Simulation summary

chalcopyrite CuAlS2 [I-42d] / DD-RSH-CAM / computed DD-RSH-CAM band gap 3.90 eV; vs experimental value: band gap 3.5 eV (chalcopyrite)